* PdPt5Cu6 [P2/m]: DFT (r2SCAN) mean interband ε2 from 800 to 2500 nm 35
* Mn6FeRu [Cmmm]: DFT (r2SCAN) mean interband ε2 from 800 to 2500 nm 38
* ZrTiSn [P4/nmm]: DFT (r2SCAN) mean interband ε2 from 800 to 2500 nm 27
* Zr2Ir3Si4 [Cmce]: DFT (r2SCAN) mean interband ε2 from 800 to 2500 nm 31
* SrMgAgGe2 [I-4m2]: DFT (r2SCAN) mean interband ε2 from 800 to 2500 nm 9.5
* MoCrPt6 [P4/mmm]: DFT (r2SCAN) mean interband ε2 from 800 to 2500 nm 72
* Nb5GaSi2 [I4/mcm]: DFT (r2SCAN) mean interband ε2 from 800 to 2500 nm 43
* La3Ru2Si4 [C2/m]: DFT (r2SCAN) mean interband ε2 from 800 to 2500 nm 31
* MgHf3Ru2 [P4/mmm]: DFT (r2SCAN) mean interband ε2 from 800 to 2500 nm 33
* Pd3Pt2Zn2 [C2/m]: DFT (r2SCAN) mean interband ε2 from 800 to 2500 nm 50
* TlTi5Se8 [C2/m]: DFT (r2SCAN) mean interband ε2 from 800 to 2500 nm 13
* Bi5O2S5 [C2/m]: DFT (r2SCAN) mean interband ε2 from 800 to 2500 nm 7.2
* Nb6FeAl2 [P-62m]: DFT (r2SCAN) mean interband ε2 from 800 to 2500 nm 43
* ScHfAs2 [I41/amd]: DFT (r2SCAN) mean interband ε2 from 800 to 2500 nm 8.9
* Hf2ZrSi2 [P4/mbm]: DFT (r2SCAN) mean interband ε2 from 800 to 2500 nm 28
* BaPtSb2 [Cmcm]: r2SCAN+rVV10 mean interband ε2 from 800 to 2500 nm 25
* YScHf2P4 [P2/m]: DFT (r2SCAN) mean interband ε2 from 800 to 2500 nm 6.7
* YScMg2 [Fm-3m]: DFT (r2SCAN) mean interband ε2 from 800 to 2500 nm 21
* Cu2Au4Ge [Cmmm]: DFT (r2SCAN) mean interband ε2 from 800 to 2500 nm 47
* HfNbSn [I4mm]: DFT (r2SCAN) mean interband ε2 from 800 to 2500 nm 33
* Bi2Cu2InO4Te2 [I4/mmm]: r2SCAN+rVV10 mean interband ε2 from 800 to 2500 nm 3.8
* Sc6NiSb2 [P-62m]: DFT (r2SCAN) mean interband ε2 from 800 to 2500 nm 27
* Hf3ZrAu2 [P4mm]: DFT (r2SCAN) mean interband ε2 from 800 to 2500 nm 34
* Pd8CuBi2 [C2/m]: DFT (r2SCAN) mean interband ε2 from 800 to 2500 nm 44